Simulation summary

YScGe in P4/nmm; GGA-PBEsol (remark: without LO-TO splitting); highest optical phonon frequency at Γ 260 cm⁻¹
Ruddlesden–Popper NaNdTiO4 in P4/nmm; HSE06 hybrid DFT (remark: 4f levels left out); computed VBM–CBM gap 4.3 eV
ZrVIr in Amm2; r2SCAN meta-GGA; electronic density of states at the Fermi level N(E_F) 0.59 per eV per atom
CrRu2Ir5 in Fmm2; r2SCAN meta-GGA; principal EFG component V_zz at the Cr site 0.59 ×10²¹ V/m²; chromium electric field gradient (EFG) asymmetry parameter 0.84; magnitude of C_Q(Cr) 2.14 MHz; highest zero-field quadrupole resonance frequency of the Cr nuclei 1.19 MHz